At the r²SCAN+rVV10 level, TiGeO3 in R-3, rhombohedral shows a phonon mean free path at which the normalized cumulative κ_L reaches 0.5 (BTE with r2SCAN, T = 300 K) of 150.7 nm, an isotopically pure average lattice thermal conductivity at 300 K (r2SCAN, BTE) of 12.00 W/m-K and a 4-phonon to total scattering rate ratio for heat-carrying modes (phonon BTE, r2SCAN, 300 K) of 6.5 %.

According to DFT-r2SCAN, Ca2CuCoN2 in Pmmm, orthorhombic has a phonon mean free path at which the normalized cumulative κ_L reaches 0.5 (BTE with r2SCAN, T = 300 K) of 22.8 nm and a 4-phonon to total scattering rate ratio for heat-carrying modes (phonon BTE, r2SCAN, 300 K) of 10.8 %.

According to DFT-r2SCAN, Ca2Ga2O5 in Pbca, orthorhombic has a phonon mean free path at which the normalized cumulative κ_L reaches 0.5 (BTE with r2SCAN, T = 300 K) of 32.9 nm, an isotopically pure average lattice thermal conductivity at 300 K (r2SCAN, BTE) of 2.67 W/m-K and a 4-phonon to total scattering rate ratio for heat-carrying modes (phonon BTE, r2SCAN, 300 K) of 13.3 %.

At the DFT-r2SCAN level, Gd3YO6 in R-3, rhombohedral shows a phonon mean free path at which the normalized cumulative κ_L reaches 0.5 (BTE with r2SCAN, T = 300 K) of 111.3 nm and a 4-phonon to total scattering rate ratio for heat-carrying modes (phonon BTE, r2SCAN, 300 K) of 3.0 %.

According to DFT-r2SCAN, CuMg14AlO16 in Pmmm, orthorhombic has a phonon mean free path at which the normalized cumulative κ_L reaches 0.5 (BTE with r2SCAN, T = 300 K) of 23.4 nm, an isotopically pure average lattice thermal conductivity at 300 K (r2SCAN, BTE) of 9.66 W/m-K, a 4-phonon to total scattering rate ratio for heat-carrying modes (phonon BTE, r2SCAN, 300 K) of 17.5 % and an increase in κ_L from natural abundance to isotopically pure at 300 K in r2SCAN of 3.6 %.